{"formula": "C₂Cl₄N₃P", "sg": "Cmcm, no. 63", "case": "under uniaxial strain of -2% in the [001] direction", "xc": "HSE06+D3", "a-axis length [Å]": 7.287, "unit-cell parameter b [Å]": 12.91, "unit-cell edge length c [Å]": 8.591, "density ρ [g/cm³]": 1.963, "mean nearest-neighbour distance [Å]": 1.552, "minimum distance from Cl to its nearest neighbors [Å]": 1.720}
{"formula": "CsCl-type RuAl", "case": "arsenic atom occupying a ruthenium lattice site, x_As = 3.7%", "xc": "r2SCAN", "a-axis length [Å]": 2.988, "mean distance between the dopant and its 8 nearest neighbours [Å]": 2.723, "volumetric strain based on volume per atom [%]": 0.623}